DFT results

Mn2Ge [P63/mmc] | DFT (r2SCAN) | shear modulus μ: 45 GPa | E: 115 GPa
ScAt<sub>3</sub> [Cmcm, no. 63] | HSE06+D3(BJ) | lowest zone-center optical phonon frequency (negative if imaginary): 25.46 cm⁻¹